compound; symmetry; case; functional; calculated band gap [eV]
MgMn2As2; P42/nmc; -; r²SCAN+rVV10; 0.63
hafnium zirconium nitride Hf₃ZrN₄; Pm-3m, No. 221; keeping the Hf₃TiN₄ lattice; PBE; 0.00
potassium telluride K₂Te; Fm-3m, No. 225; -; HSE06@PBE; 2.86
Sr₂NaSiI; P4mm, No. 99; strained +2.25% in shear between [100] and [001]; HSE06; 0.28